Computed values

PET-OMat-S (machine-learned potential) predicts that TaRhCo2 (P4/mmm) has a unit cell volume of 51.96 Å³ and a number of formula units Z of 1.

r²SCAN gives NaSiAsO5 (P1, triclinic) a unit cell volume of 163.8 Å³ and a number of atoms in the cell of 16.